## In4NP2Sb (Pm)
DFT-PBEsol results
cell volume: 196.6 Å³
number of formula units Z: 1
volume per atom: 24.57 Å³

## body-centered cubic Li
DFT-PBEsol results
cell volume (2 atoms): 40.50 Å³

## PbReO4I (Pmn21)
r2SCAN+rVV10 results
cell volume: 267.8 Å³
number of formula units Z: 2
volume per atom: 19.13 Å³

## TlPbO3 (R3c)
DFT-r2SCAN results
cell volume (hexagonal axes, 30 atoms): 455.7 Å³